First-principles data

Mg6CrN5 [P6_3/mcm, hexagonal] was studied in HSE06, where its max. abs. magnetic moment per Cr atom (within atomic spheres) equals 0.76 Bohr magnetons.
Pd2HfSe2S4 [P-3m1, trigonal] was studied in r2SCAN+rVV10, where its elastic shear modulus equals 20 GPa and its Young's modulus equals 52 GPa.